compound & symmetry & case & theory & remark & result \\
\hline
yttrium nickel germanide Y$_3$NiGe$_3$ & C2/m, #12 & - & r2SCAN & - & energy above hull 6 meV/atom; cohesive energy 5.01 eV/atom; states at Fermi level 0.50 per eV per atom; unenhanced Sommerfeld coefficient 8.26 mJ/(mol K²); density 6.25 g/cm³ \\
barium silver silicide BaAg$_6$Si$_2$ & P4/mmm, #123 & - & r2SCAN & - & energy above hull 47 meV/atom; cohesive energy 3.30 eV/atom; states at Fermi level 0.27 per eV per atom; unenhanced Sommerfeld coefficient 5.76 mJ/(mol K²); density 7.82 g/cm³ \\
BaRh2Ge4S6 & Pbca & - & a learned potential, harmonic, at constant volume, without any electrons' part, on a structure that the potential relaxed and DFT didn't & - & harmonic heat capacity at 298 K by a learned potential 291 J/(mol K) \\
Y-Sc-Rh-Pt compound YScRhPt & P4mm, #99 & (110)-oriented surface, 4.7 Å thick & PBEsol+DMFT & - & electronic heat capacity coefficient γ 6.440 mJ/(mol K²) \\
Ba2O(SO4) & C2/m & - & r2SCAN & - & vibrational entropy (50 K) 33.6 J/(mol K); vibrational entropy (100 K) 84.0 J/(mol K); vibrational entropy (200 K) 157.6 J/(mol K); vibrational entropy (298 K) 212.0 J/(mol K); vibrational entropy (600 K) 326.4 J/(mol K); vibrational entropy (1000 K) 421.6 J/(mol K) \\
amorphous Nb30Cu20Ni20Ti15Zr15 & - & - & r2SCAN & a learned potential made the glass & vibrational entropy at 300 K 4.15 k_B per atom; zero-point energy 30.1 meV/atom \\
Sr4Ta2O9 & P-3c1 & - & r2SCAN, harmonic, at constant volume & - & harmonic heat capacity at 298 K by r2SCAN 302 J/(mol K) \\
Cu$_3$GeS$_4$ & I$\bar{4}$2m, #121 & - & r2SCAN & - & energy above hull 0.0 meV/atom; cohesive energy 3.85 eV/atom; states at Fermi level 0.59 per eV per atom; unenhanced Sommerfeld coefficient 11.12 mJ/(mol K²); density 4.53 g/cm³ \\